Computed values

1. BeZnGe2N4 (I-4), at 4.5 GPa: HISS+SOC theoretical band gap 4.87 eV
2. SnPtS4 (P2/m): PBEsol0 theoretical band gap 2.37 eV
3. gallium(III) arsenate (GaAsO₄) (I4̄, No. 82): DD-r2SCANH theoretical band gap 8.03 eV
4. CsRb3CaCr3Br6Cl6 (R-3): DFT-HSE06 theoretical band gap 2.13 eV
5. intermetallic Au₅ZnIn (Cmcm, No. 63): DFT-HSE06 theoretical band gap 0.00 eV
6. cesium titanium selenide (CsTiSe₂) (C2/c, No. 15), -2% biaxial strain in the (100) plane: LAK theoretical band gap 1.10 eV
7. Hg3Zn2Te5 (Cm): M06-HF theoretical band gap 5.47 eV
8. Rb₂ZrSeS₂ (Cmcm, No. 63): DFT-HSE06 theoretical band gap 2.39 eV
9. dipalladium silicide (Pd₂Si) (I4/mmm, No. 139): vdW-DF2 theoretical band gap 0.00 eV [lab value: Pd2Si (P-62m): band gap = 0 eV (a metal, no gap)]
10. Na3La2NdTe6 (C2/m): r2SCAN+rVV10 (remark: 4f levels left out) theoretical band gap 1.65 eV
11. BSeF (P2₁/m, No. 11): DFT-HSE06 theoretical band gap 3.05 eV
12. AsSe₂ (C2/m, No. 12): DFT-HSE06 theoretical band gap 1.10 eV
13. trirutile Cr₂TeO₆: DFT-HSE06 theoretical band gap 3.63 eV
14. titanium niobium tungsten oxide (Ti₃Nb₃W₂O₁₆) (C2, No. 5): r2SCAN+rVV10 theoretical band gap 0.00 eV
15. cesium lithium cerium bromide (Cs₃Li₂CeBr₈) (P3̄m1, No. 164): DFT-HSE06 theoretical band gap 4.13 eV
16. calcium palladium boride (CaPd₃B) (P4mm, No. 99): HSE12s theoretical band gap 0.00 eV
17. RbPaAs2O6 (R-3): DFT-HSE06 theoretical band gap 4.34 eV
18. VGaAsO (P4/nmm, No. 129): DFT-HSE06 theoretical band gap 0.00 eV
19. calcium gallium iodide (CaGa₂I₈) (C2/m, No. 12): DFT-HSE06 theoretical band gap 3.18 eV
20. intermetallic Ta₃VIr₄ (P2/m, No. 10): DFT-r2SCAN theoretical band gap 0.00 eV
21. intermetallic CoAu₅ (P4/mmm, No. 123): DFT-r2SCAN theoretical band gap 0.00 eV
22. MnSbSe3 (Pnma): DFT-HSE06 theoretical band gap 0.00 eV
23. strontium copper fluoride (Sr₂CuF₆) (Pba2, No. 32): DFT-HSE06 theoretical band gap 4.55 eV
24. C₄H₁₀N₁₄O₃ (P1̄, No. 2): DFT-HSE06 theoretical band gap 3.47 eV